Simulation summary

r2SCAN+rVV10 run on NaAlPo2 (space group I4/mcm) finished: energy above hull = 0.0 meV/atom, cohesive energy = 3.02 eV/atom, density = 6.28 g/cm³, formation energy with spin-orbit coupling = -0.480 eV/atom
PBE0+SOC run on Cs4BaSr3Bi4 (space group I-42m, no. 121) finished: bulk modulus = 13 GPa